OsLi<sub>4</sub>H<sub>6</sub> [R-3c, No. 167] by r2SCAN meta-GGA → static ε<sub>r</sub> 11.2
MoWSn<sub>2</sub>Te<sub>8</sub> [P3m1, No. 156] by DFT-LDA (remark: doubtful: it includes the strain energy of another functional's geometry) → formation enthalpy 0.01 eV per atom
ZnTi<sub>0.625</sub>Ge<sub>0.375</sub>O<sub>3</sub> [R-3, No. 148], chemically disordered alloy by r2SCAN meta-GGA → formation enthalpy -2.30 eV per atom
Sr<sub>2</sub>GeSi<sub>2</sub> [C2/m, No. 12] by r2SCAN meta-GGA → wavelength of the dip in reflectivity 620 nm, reflectivity at the bottom of the spectral dip 40 %
Bi<sub>2</sub>K<sub>8</sub>Se [Immm, No. 71] by r²SCAN+rVV10 → F<sub>vib</sub>(50 K) 14 meV atom⁻¹, F<sub>vib</sub>(100 K) 4 meV atom⁻¹, F<sub>vib</sub>(200 K) -31 meV atom⁻¹, F<sub>vib</sub>(298 K) -77 meV atom⁻¹, F<sub>vib</sub>(600 K) -264 meV atom⁻¹, F<sub>vib</sub>(1000 K) -573 meV atom⁻¹
SnRbP [P6<sub>3</sub>mc, No. 186] by full matrix elements in PBEsol, on HSE06's bands → mobility of holes computed using the full matrix elements 94 cm2/V·s
PtIrRhV [Pmmm, No. 47], iridium-193 Mössbauer spectra by r2SCAN meta-GGA → isomer shift (IS) at the Ir site relative to Ir metal 0.62 mm/s
Ti<sub>5</sub>Si [R32, No. 155], (10-10) surface plane, 5.7 Å thick layer by HSE06 hybrid DFT → density of states N(E) averaged over approximately E<sub>F</sub> ± 0.2 eV 0.612 states/eV per atom
RhNiCsCl<sub>6</sub> [P-31m, No. 162], applied [11-20]–[1-100] shear of +3% by DFT (PBEsol) (remark: doubtful) → magnetic moment 0.22 Bohr magnetons per atom
calcium oxide (CaO) by BEEF-vdW → unit-cell parameter a 4.853 angstrom; vs expt.: a = 4.81 Å (cubic, powder, 298 K, X-ray diffraction)
Bi<sub>3</sub>GaIn<sub>12</sub> [P4/mmm, No. 123] by r2SCAN meta-GGA → In 5s PDOS per atom integrated over occupied states 1.4, E<sub>F</sub>-referenced center of mass of the occupied In 5s partial DOS -4.43 eV, In 5p PDOS per atom integrated over occupied states 1.6, E<sub>F</sub>-referenced center of mass of the occupied In 5p partial DOS -3.67 eV, Ga 4s PDOS per atom integrated over occupied states 1.5, E<sub>F</sub>-referenced center of mass of the occupied Ga 4s partial DOS -5.00 eV
Au<sub>2</sub>Pd<sub>6</sub>Ti [Fmmm, No. 69] by r2SCAN meta-GGA → plasma frequency ω<sub>p</sub> 4.85 eV, Fermi velocity v<sub>F</sub> (rms) 5.76 ×10⁵ m/s, ρ·λ 13.0 ×10⁻¹⁶ Ω m², ħω_p,min 4.30 eV, maximum Drude plasma frequency 5.22 eV, figure of merit ρλ along the optimal transport axis 11.4 ×10⁻¹⁶ Ω m²
chalcopyrite SnMgSb<sub>2</sub> by r²SCAN and r²SCAN+rVV10 (remark: signs depend on the cell's orientation) → linear electro-optic coefficient r<sub>63</sub> -6.76 pm/V, linear electro-optic coefficient r<sub>41</sub> -6.29 pm/V
δ-gallium selenide by r2SCAN meta-GGA → NLO coefficient d<sub>powder</sub> 0.81 pm/V, d<sub>max</sub> for E(2ω) ∥ E(ω) 0.98 pm/V, Miller's delta 0.004 pm/V
ZrCrCeO<sub>6</sub> [P4<sub>2</sub>nm, No. 102] by HSE06 hybrid DFT → maximum absolute site-projected moment within Cr spheres 1.74 Bohr magnetons
ilmenite-type sodium bismuthate by r2SCAN meta-GGA → Na c-axis RMS displacement at 298 K 0.116 angstrom, u<sub>rms</sub> of Na perpendicular to c at 298 K 0.118 angstrom, Bi c-axis RMS displacement at 298 K 0.093 angstrom, u<sub>rms</sub> of Bi perpendicular to c at 298 K 0.074 angstrom, O c-axis RMS displacement at 298 K 0.103 angstrom, u<sub>rms</sub> of O perpendicular to c at 298 K 0.098 angstrom
AgBa<sub>8</sub>O<sub>2</sub> [C2/c, No. 15] by r²SCAN+rVV10 → magnetic moment at the Ag site -0.04 Bohr magnetons
Cs3Nb2I9 [P63/mmc] by r²SCAN+rVV10 → formation enthalpy -1.15 eV per atom
PdY<sub>2</sub>S [Cmcm, No. 63] by r2SCAN meta-GGA → Y 4d PDOS per atom integrated over occupied states 2.0, E<sub>F</sub>-referenced center of mass of the occupied Y 4d partial DOS -2.83 eV, Pd 4d PDOS per atom integrated over occupied states 9.3, E<sub>F</sub>-referenced center of mass of the occupied Pd 4d partial DOS -3.36 eV, S 3p PDOS per atom integrated over occupied states 4.7, E<sub>F</sub>-referenced center of mass of the occupied S 3p partial DOS -5.23 eV
Ta<sub>2</sub>TiSb [P4<sub>2</sub>/mmc, No. 131] by r2SCAN meta-GGA → unit-cell parameter a 5.289 angstrom, lattice parameter c 5.189 angstrom
PbPdBr6 [C2/c] by r²SCAN+rVV10 → K 15.7 GPa
ZrNi<sub>3</sub>O<sub>5</sub> [Pca2<sub>1</sub>, No. 29] by r²SCAN+U → largest atomic magnetic moment 1.66 Bohr magnetons, net magnetization 0.00 T, ferromagnetic stabilization energy relative to the lowest competing magnetic order -87 meV per magnetic atom
ZnZrMg [P4/nmm, No. 129], biaxial ε<sub>∥</sub> = +2.4%, (001) plane by r2SCAN meta-GGA → lowest zone-center optical phonon frequency (negative if imaginary) 79.20 cm⁻¹
AlNb<sub>4</sub>C<sub>3</sub> MAX phase, holes by r²SCAN with spin–orbit coupling (remark: The undoped crystal's own electrons and holes change the coefficient by 10 μV/K or more up to 10²¹ per cm³ at 300 K, up to 10²¹ at 600 K and up to 10²¹ at 900 K, and the second set's often at heavier doping and lower temperature too. Those values, of which some even have their sign reversed, hang on the overlap, and on giving electrons and holes the same relaxation time. r2SCAN can close a real gap. HSE06 gives these bands no gap) → Seebeck coefficient S at T = 900 K and doping concentration 1e+18 cm⁻³ -37 uV/K, Seebeck coefficient S at T = 900 K and doping concentration 1e+19 cm⁻³ -37 uV/K, Seebeck coefficient S at T = 900 K and doping concentration 1e+20 cm⁻³ -37 uV/K, Seebeck coefficient S at T = 900 K and doping concentration 1e+21 cm⁻³ -37 uV/K